Computed values

formula; space group; system; functional; result
Co4Al3Si; P4/mmm; -; r2SCAN meta-GGA; "principal EFG component Vzz at the Si site -0.94 ×10²¹ V/m²; asymmetry parameter of the electric field gradient at Si 0.00"
C21H15FO2; P21; -; HSE06 hybrid DFT; computed bandgap 3.88 eV
YNiBi intermetallic; P63mc; -; r2SCAN meta-GGA; "colour parameter L* 76; redness (a*) 1; CIELAB yellow-blue coordinate b* 5; C*ab 6"
AuYBaTe2Se; Cmcm; -; HSE06 + spin-orbit coupling; "conductivity-to-relaxation-time ratio (undoped, a direction, 600 K) 5.6e-05 ×10¹⁸ per Ω m s; conductivity-to-relaxation-time ratio (undoped, a direction, 900 K) 0.0047 ×10¹⁸ per Ω m s; undoped electrical conductivity over relaxation time along the b axis at 600 K 2.4e-05 ×10¹⁸ per Ω m s; undoped electrical conductivity over relaxation time along the b axis at 900 K 0.0021 ×10¹⁸ per Ω m s; intrinsic σ/τ along c at 600 K 1.8e-05 ×10¹⁸ per Ω m s; intrinsic σ/τ along c at 900 K 0.0015 ×10¹⁸ per Ω m s"
MgZr(PO4)2·4H2O; P-1; -; r2SCAN meta-GGA; "avg. Bader vol. (Mg) 4.6 Å^3; avg. Bader vol. (Zr) 10.0 Å^3; avg. Bader vol. (H) 1.9 Å^3; avg. Bader vol. (P) 2.8 Å^3; avg. Bader vol. (O) 16.5 Å^3"
HgAg2SiTe2Se2; C2; point defect Mn_Si; r²SCAN+rVV10, against HSE06's band edges; "donor depth below Ec 0.79 eV; acceptor energy level EA measured from the top of the valence band 0.21 eV; depth of the defect's deepest level from the nearer band edge 0.22 eV; defect luminescence band maximum 0.66 eV; classical barrier for nonradiative carrier capture 1.02 eV"
WAl3 intermetallic; C2/m; -; r2SCAN meta-GGA; "C44 133 GPa; C55 90.7 GPa; C66 134 GPa; C15 -2.3 GPa; C25 0.0 GPa; C35 -23.2 GPa"
YMg2Pd4Al; R-3m; -; r2SCAN meta-GGA; computed bandgap 0.00 eV